DFT results

| Formula | Symmetry | Theory | Remark | Energy relative to the Pnma structure [meV/atom] |
|---|---|---|---|---|
| VS | F-43m | r2SCAN meta-GGA | doubtful | 102.0 |